r2SCAN predicts that Sc4Rh2PdZn (#166) has an energy above hull of 29 meV/atom, a cohesive energy of 4.91 eV/atom, a states at Fermi level of 0.55 per eV per atom, an unenhanced Sommerfeld coefficient of 10.32 mJ/(mol K²) and a density of 6.68 g/cm³.
PBEsol+DMFT predicts that MnSnAl (#131) has an electronic heat capacity coefficient γ of 37.11 mJ/(mol K²).
PBEsol+DMFT predicts that Ni4Zn3 (#139) has an electronic heat capacity coefficient γ of 18.501 mJ/(mol K²).
PBEsol+DMFT gives SnHfMoS6 (#156) (pressure: 2 GPa) an electronic heat capacity coefficient γ of 7.992 mJ/(mol K²).
PET-MAD, harmonic, at constant volume, on a structure that the potential relaxed and DFT didn't predicts that RuCu3Si3 (#146) has a harmonic heat capacity at 298 K by a learned potential of 156.8 J/(mol K).
r2SCAN+U, quasi-harmonic to first order, at constant pressure, with the electrons' part, if any gives FeCrO3 (#161) a heat capacity at constant pressure at 300 K by r2SCAN+U of 93.0 J/(mol K).
r2SCAN gives Sc2Mg2Ag3 (R-3m) an energy above hull of 68 meV/atom, a cohesive energy of 3.03 eV/atom, a states at Fermi level of 0.49 per eV per atom, an unenhanced Sommerfeld coefficient of 8.12 mJ/(mol K²) and a density of 5.34 g/cm³.
r2SCAN+rVV10 gives C2H5Li2NO6S (#33) an isochoric heat capacity (50 K) of 39 J/(mol K), an isochoric heat capacity (100 K) of 85 J/(mol K), an isochoric heat capacity (200 K) of 153 J/(mol K), an isochoric heat capacity (298 K) of 202 J/(mol K), an isochoric heat capacity (600 K) of 296 J/(mol K) and an isochoric heat capacity (1000 K) of 352 J/(mol K).
r2SCAN gives Sc4C2BiAs (#187) an energy above hull of 47 meV/atom, a cohesive energy of 5.45 eV/atom, a states at Fermi level of 0.26 per eV per atom, an unenhanced Sommerfeld coefficient of 4.88 mJ/(mol K²), a density of 5.73 g/cm³ and a formation energy with spin-orbit coupling of -0.885 eV/atom.
r2SCAN predicts that cesium metavanadate (CsVO3) (#57) has a vibrational entropy (50 K) of 26.0 J/(mol K), a vibrational entropy (100 K) of 59.0 J/(mol K), a vibrational entropy (200 K) of 108.0 J/(mol K), a vibrational entropy (298 K) of 144.0 J/(mol K), a vibrational entropy (600 K) of 218.0 J/(mol K) and a vibrational entropy (1000 K) of 278.5 J/(mol K).
r2SCAN gives SrCa2Mg2 (P21/m) an energy above hull of 53 meV/atom, a cohesive energy of 1.91 eV/atom, a states at Fermi level of 0.89 per eV per atom, an unenhanced Sommerfeld coefficient of 10.50 mJ/(mol K²) and a density of 2.00 g/cm³.
r2SCAN gives Sc4RhIr3 (#139) an energy above hull of 2 meV/atom, a cohesive energy of 6.48 eV/atom, a states at Fermi level of 0.24 per eV per atom, an unenhanced Sommerfeld coefficient of 4.40 mJ/(mol K²), a density of 10.77 g/cm³ and a formation energy with spin-orbit coupling of -1.099 eV/atom.
r2SCAN predicts that Y4SiSe2S (P2/m) has an energy above hull of 6 meV/atom, a cohesive energy of 5.53 eV/atom, a states at Fermi level of 0.33 per eV per atom, an unenhanced Sommerfeld coefficient of 6.24 mJ/(mol K²) and a density of 5.03 g/cm³.
r2SCAN gives Zr4O5N2 (#108) a vibrational entropy (50 K) of 7 J/(mol K), a vibrational entropy (100 K) of 36 J/(mol K), a vibrational entropy (200 K) of 116 J/(mol K), a vibrational entropy (298 K) of 188 J/(mol K), a vibrational entropy (600 K) of 351 J/(mol K) and a vibrational entropy (1000 K) of 484 J/(mol K).
r2SCAN gives SrCa2Ga2Si2 (#71) an energy above hull of 0.0 meV/atom, a cohesive energy of 3.61 eV/atom, a states at Fermi level of 0.23 per eV per atom, an unenhanced Sommerfeld coefficient of 3.85 mJ/(mol K²) and a density of 3.51 g/cm³.
r2SCAN predicts that wurtzite beryllium oxide (BeO) (#186) has a mean linear thermal expansion coefficient at 300 K of 4.553 10⁻⁶/K, a mean Grüneisen parameter at 300 K of 0.977, a heat capacity at constant pressure at 300 K of 25.72 J/(mol K) and an entropy at 298.15 K of 13.826 J/(mol K). When it is measured, the linear thermal expansion coefficient is 8.9 10⁻⁶/K (α, ceramic, 298 to 1273 K, 99.5% BeO, 2.90 g/cm3), the Grüneisen parameter is 1.27 (bromellite, 298 K), the heat capacity is 26.18 J/(mol K) (ceramic) and the standard entropy is 14 J/(mol K) (hexagonal).